Simulation summary

GGA-PBEsol predicts that BeZnTe2 [R3m] (+2.4% biaxial strain in the (0001) plane, other dimensions held) has a total energy per atom referenced to zero strain of 10.33 meV per atom and a mean in-plane stress (negative in compression) of 2.864 GPa.

r²SCAN predicts that Sr2Cu2AsP [#187] has an incompressibility of 68 GPa.

SevenNet-0 (machine-learned potential) gives BiAlH6 [Fm-3m] a ΔH_f of 0.23 eV/atom.

r2SCAN+rVV10 gives K4AsBr [#141] an occupation n_3p per K atom of 6.0, a VBM-referenced center of mass of the occupied K 3p partial DOS of -14.97 eV, an occupation n_4s per As atom of 1.8, a VBM-referenced center of mass of the occupied As 4s partial DOS of -8.51 eV, an occupation n_4p per As atom of 4.8 and a VBM-referenced center of mass of the occupied As 4p partial DOS of -0.37 eV.

r²SCAN predicts that Mg3(BO3)F3 [P63/m] (at 600 K) has a median mean free path (MFP) of heat-conducting phonons of 9.3 nm, a median group velocity v_g of the heat carriers of 3.9 km/s and a median lifetime of the phonons responsible for heat conduction of 2.4 ps.

HSE gives Ca2Mg2(CN2)N2 [#62] a ΔH_f of -0.72 eV/atom.

r2SCAN with the coupling to phonons predicts that Ti4N5 [#87] has a linear specific heat coefficient γ_el (r2SCAN, incl. any SOC correction) of 9.39 mJ/(mol K²).

r2SCAN + spin-orbit coupling gives holes in the valence band of Nb2O5 [#5] a S at carrier concentration 1e+18 cm⁻³ and T = 300 K of 562 uV/K, a S at carrier concentration 1e+19 cm⁻³ and T = 300 K of 364 uV/K, a S at carrier concentration 1e+20 cm⁻³ and T = 300 K of 178 uV/K and a S at carrier concentration 1e+21 cm⁻³ and T = 300 K of 55 uV/K.

GGA-PBEsol predicts that ScTaAg [#129] has a lowest zone-center optical phonon frequency (negative if imaginary) of 74.27 cm⁻¹, an ab-plane electron-phonon resistivity at 300 K of 23.48 μΩ cm, a phonon resistivity ρ_ph parallel to c at T = 300 K of 28.43 μΩ cm, a λ_ep of 0.372 and an electronic mean free path at T = 300 K of 7.321 nm.

r²SCAN gives Ba3CuTa2O9 [C2/m] an effective mass of electrons of 5.00 m₀.

r2SCAN+rVV10 gives MgBe2Se3 [Cmc21] a volumetric mass density of 3.93 g/cm³, a signed distance to the hull of all other phases (positive above) of 39 meV per atom and a cohesive energy per atom of 4.03 eV/atom.

r²SCAN predicts that the (010) facet of Ba3Pt2O7 [#9] (top layer 3 O, then Ba3Pt3O2) has a magnetic moment within the atomic spheres of the uppermost Pt atoms of 0.08 μB.

r²SCAN gives W5Mo3 [#123] a stiffness matrix element C11 of 537 GPa, a stiffness matrix element C12 of 190 GPa, a stiffness matrix element C13 of 185 GPa, a stiffness matrix element C33 of 537 GPa, a stiffness matrix element C44 of 135 GPa and a stiffness matrix element C66 of 134 GPa.

r2SCAN + spin-orbit coupling predicts that BaGe2O2N2 [#60] has a hole-band spin splitting of 0.00 meV, a spin-splitting parameter α of the valence band of 0.00 eV Å, a spin splitting of the conduction band of 0.00 meV and a spin-splitting coefficient α for conduction electrons of 0.00 eV Å.

HSE gives Ti7W6O30 [#1] a magnitude of the largest W magnetic moment within atomic spheres of 0.77 μB.

r2SCAN+rVV10 predicts that I4/mcm TlInSe2(100) on P63mc CdS(10-10) has a work of separation of 0.356 J m-2, a d_min (film–substrate) of 2.72 Å and an interface dipole of -0.218 eV.

r²SCAN predicts that MgAg8Al2 [#12] has a minimum Ag–Al interatomic distance of 2.75 Å and a minimum Mg–Ag interatomic distance of 2.83 Å.

r²SCAN gives Co0.78P0.16Fe0.06 metallic glass (remark: a learned potential made the glass; this method failed its lab check) a lattice thermal conductivity at 300 K of 0.92 W m⁻¹ K⁻¹.

r2SCAN+rVV10 predicts that the (332) facet of GaSn2Br5 [#140] has a specific surface energy of 0.22 J m-2.

r²SCAN predicts that Ti4V2NiPd [#47] has a cell volume per atom of 14.7 Å3/atom.

r²SCAN predicts that PrScS3 [#62] (remark: 4f levels left out) has an E_hull of 0.0 meV per atom and a volumetric mass density of 4.15 g/cm³.

r2SCAN with HSE06 band edges gives a crystalline HfNbN2 gate electrode on a-HfO2, with 2 interfacial O atoms per nm² (remark: a learned potential made the glass; doubtful) a p-type Schottky barrier height of 3.938 eV.

r²SCAN gives YZnPO [#166] a cell volume per atom of 16.4 Å3/atom.

r2SCAN+rVV10 with HSE06 band edges gives a bilayer with lanthanum oxybromide on top of hafnium trisulfide a conduction band discontinuity ΔE_c (positive if higher in LaOBr) of 2.27 eV.